Computed values

We ran DFT (LDA) on monoclinic Sn4Ni3Pd (No. 6) and found that its volume of the unit cell (Z = 1) is 132.0 Å³.
When Ti2V4C5 (P3112) is calculated with DFT-r2SCAN, the volume of the unit cell is 333.3 Å³ and the number of formula units Z is 3.
We ran DFT-PBEsol on orthorhombic ZnAl5V2 (No. 65) and found that its volume of the unit cell (16 atoms) is 229.1 Å³.
We ran r2SCAN+U on monoclinic TiHfCu3LiO6 (No. 5) and found that its volume of the unit cell is 287.0 Å³ and its number of formula units Z is 2.
We ran r2SCAN+U on Sr5Ti4O11(O2)2 (C2/m) and found that its volume of the unit cell (Z = 2) is 593.3 Å³.
When tetragonal Cu3NiY4 (No. 123) is calculated with DFT-HSE06, the volume of the unit cell (Z = 1) is 166.6 Å³.
We ran DFT-r2SCAN on monoclinic WTa2 (No. 12) and found that its volume of the unit cell is 206.7 Å³ and its number of formula units Z is 4.
When orthorhombic GaAu3Ca2 (No. 25) is calculated with PET-OMat-S (machine-learned potential), the volume of the unit cell (6 atoms) is 137.5 Å³.
We ran DFT-r2SCAN on rhombohedral K4IO6 (No. 167) and found that its volume of the unit cell (hexagonal axes) is 1172 Å³ and its number of formula units Z is 6.
We ran PET-OMat-S (machine-learned potential) on tetragonal ordered Sn0.625Ge0.125Si0.25 (No. 121) and found that its volume of the unit cell is 488.8 Å³ and its number of atoms in the cell is 16.
We ran DFT-r2SCAN on tetragonal NiW4Ta5 (No. 123) and found that its volume of the unit cell (10 atoms) is 163.4 Å³ and its volume per atom is 16.34 Å³.
We ran PET-OMat-S (machine-learned potential) on hexagonal ReMg2B6 (No. 191) and found that its volume of the unit cell is 82.69 Å³ and its number of atoms in the cell is 9.